Simulation summary

Within DFT (LDA), hafnium zirconium sulfide (HfZrS<sub>4</sub>) (space group P2/m, #10) is found to have a unit cell volume of 253.5 Å³ and a number of formula units Z of 2.
thortveitite (scandium disilicate) (space group C2/m, #12) was studied in DFT (PBE), where its unit cell volume equals 260.1 Å³ and its number of formula units Z equals 2.
ferrite (iron) was studied in SevenNet-0 (machine-learned potential), where its unit cell volume equals 23.04 Å³ and its number of atoms in the cell equals 2.
VPd (space group P4/nmm) was studied in DFT (PBEsol), where its unit cell volume (4 atoms) equals 55.40 Å³ and its volume per atom equals 13.85 Å³.
Within DFT (PBEsol), strontium hafnium zirconium oxide (Sr<sub>2</sub>HfZrO<sub>6</sub>) (space group P4/mmm, #123) is found to have a unit cell volume of 139.3 Å³ and a number of formula units Z of 1.
Within DFT (r2SCAN), lithium calcium platinum germanide (LiCa<sub>2</sub>Pt<sub>4</sub>Ge<sub>3</sub>) (space group P-4m2, #115) is found to have a unit cell volume of 182.8 Å³ and a number of atoms in the cell of 10.
vanadium titanium niobium oxide (VTi<sub>2</sub>NbO<sub>8</sub>) (space group Cmm2, #35) was studied in PET-OMat-S (machine-learned potential), where its unit cell volume equals 269.3 Å³, its number of atoms in the cell equals 24 and its volume per atom equals 11.22 Å³.
the Ir-Ga-Al compound Ir<sub>3</sub>Ga<sub>2</sub>Al (space group P4/mmm, #123) was studied in DFT (r2SCAN), where its unit cell volume (6 atoms) equals 82.22 Å³.
Within r2SCAN+rVV10, ILi<sub>3</sub>Te (space group P-3m1, #164) is found to have a unit cell volume (Z = 4) of 532.4 Å³ and a volume per atom of 26.62 Å³.
Na<sub>2</sub>RbS<sub>4</sub>Sb (space group I-42m, #121) was studied in DFT (PBE), where its unit cell volume (16 atoms) equals 475.0 Å³.
Within PET-OMat-S (machine-learned potential), the Mn-Pt-Ni compound MnPtNi<sub>4</sub> (space group P2/m, #10) is found to have a unit cell volume (Z = 1) of 72.22 Å³ and a volume per atom of 12.04 Å³.
zinc indium sulfide (Zn<sub>5</sub>In<sub>2</sub>S<sub>8</sub>) (space group I-4m2, #119) was studied in DFT (r2SCAN), where its unit cell volume equals 647.3 Å³ and its number of atoms in the cell equals 30.
Within DFT (r2SCAN), fluorite-type cobalt disilicide is found to have a unit cell volume (Z = 4) of 150.0 Å³.
ordered In<sub>0.5</sub>Ga<sub>1.5</sub>O<sub>3</sub> (space group Cm, #8) was studied in PET-OMat-S+D3(BJ) (machine-learned potential), where its unit cell volume equals 233.6 Å³ and its number of atoms in the cell equals 20.
thallium(I) fluoride (space group Pmmn, #59) was studied in hybrid DFT (HSE06), where its unit cell volume (4 atoms) equals 105.2 Å³.
francium nickel fluoride (Fr<sub>2</sub>NiF<sub>5</sub>) (space group P4/mmm, #123) was studied in r2SCAN+U, where its unit cell volume equals 177.7 Å³ and its number of formula units Z equals 1.
CaNaAuGeS4 (space group C2) was studied in DFT (PBEsol), where its unit cell volume equals 365.7 Å³ and its number of formula units Z equals 2.
the Y-Fe-Co-Sn compound YFe<sub>4</sub>Co<sub>2</sub>Sn<sub>6</sub> (space group Immm, #71) was studied in DFT (PBE), where its unit cell volume equals 448.8 Å³ and its number of formula units Z equals 2.
Within DFT (r2SCAN), indium tin silicide (In<sub>2</sub>Sn<sub>3</sub>Si<sub>2</sub>) (space group Cmcm, #63) is found to have a unit cell volume of 3496 Å³ and a number of atoms in the cell of 140.
the Li-Ag-In compound Li<sub>2</sub>AgIn (space group F-43m, #216) was studied in DFT (r2SCAN), where its unit cell volume (Z = 4) equals 280.2 Å³ and its volume per atom equals 17.51 Å³.
Within DFT (PBE), C<sub>6</sub>Si<sub>5</sub>Sn (space group P3m1, #156) is found to have a unit cell volume (12 atoms) of 137.0 Å³.
Within PET-OMat-S (machine-learned potential), Mn3Ni5 (space group Cmmm) is found to have a unit cell volume (16 atoms) of 187.7 Å³.
Within DFT (r2SCAN), sodium silver gallium oxide (NaAgGa<sub>2</sub>O<sub>4</sub>) (space group I-4, #82) is found to have a unit cell volume of 212.0 Å³ and a number of formula units Z of 2.
Within DFT (r2SCAN), C<sub>2</sub>CaO<sub>6</sub>Sr (space group Pmc2<sub>1</sub>, #26) is found to have a unit cell volume of 246.0 Å³ and a number of formula units Z of 2.